DFT results

Be<sub>2</sub>MgTe<sub>3</sub> (Cc)
functional: r2SCANh
total spin moment: 0.00 μB per formula unit

ErCuAl (P-62m)
functional: TASK
remark: another spin order may be lower
total spin moment: 3.15 μB/formula unit